DFT results

| crystal | space group | theory | CV per unit volume at 298 K from PBEsol harmonic phonons [MJ/(m³·K)] |
|---|---|---|---|
| ordered Na0.5Li0.5F | #166 | derived from our DFT code (r2SCAN) and from harmonic phonons (PBEsol) | 3.61 |
| AlB2-type lutetium diboride | - | derived from VASP (r2SCAN) and from harmonic phonons (PBEsol) | 2.58 |
| ZrN2 | #140 | derived from VASP (r2SCAN) and from harmonic phonons (PBEsol) | 2.81 |
| AlB2-type scandium diboride | - | derived from VASP (r2SCAN) and from harmonic phonons (PBEsol) | 2.63 |
| tantalum nitride | #194 | derived from our DFT code (r2SCAN) and from harmonic phonons (PBEsol) | 2.93 |